First-principles data

Formula; Space group; Method; Result
rhombohedral In3GaNAs3; R3m; GFN1-xTB (tight binding); "volume of the unit cell (hexagonal axes) 572.3 Å³; number of atoms in the cell 24"
CdZnNI; R3m; r2SCAN meta-GGA; volume of the unit cell (hexagonal axes, 12 atoms) 228.2 Å³
orthorhombic CaPtIn; Pnma; r2SCAN meta-GGA; "volume of the unit cell 268.3 Å³; number of atoms in the cell 12"
α-GeS; -; DFT-LDA; volume of the unit cell (8 atoms) 152.8 Å³
Zr2TiC3; P-3m1; r2SCAN meta-GGA; volume of the unit cell (6 atoms) 72.66 Å³
hcp Ru; P63/mmc; DFT-LDA; "volume of the unit cell 26.04 Å³; number of atoms in the cell 2"
TbNi2As2; P4/nmm; r2SCAN meta-GGA; "volume of the unit cell 158.6 Å³; number of formula units Z 2"
tetragonal CGe2Pb5; I-42m; DFT (PBEsol); volume of the unit cell (16 atoms) 475.3 Å³
rhombohedral Pb2AsI; R3m; DFT (PBEsol); volume of the unit cell (hexagonal axes, Z = 3) 386.8 Å³
RaBa3N; Cmcm; DFT (PBEsol); "volume of the unit cell 981.4 Å³; number of atoms in the cell 20"
InGaAl2Sb4; Amm2; r2SCAN meta-GGA; "volume of the unit cell 491.6 Å³; number of atoms in the cell 16"
orthorhombic ordered Mg7Si0.5Ge0.5N6; I222; PET-OMAD-S (machine-learned potential); "volume of the unit cell (56 atoms) 648.0 Å³; volume per atom 11.57 Å³"